Computed values

In₄Te₂Se₃ (C2/m); Eliashberg theory (on r2SCAN's linear response, with PBEsol's spin-orbit correction); electron–phonon coupling constant times mean square phonon energy (r2SCAN, including any spin–orbit correction): 73 meV²; α²F-weighted log-average phonon energy from r2SCAN, including any correction for SOC: 9.5 meV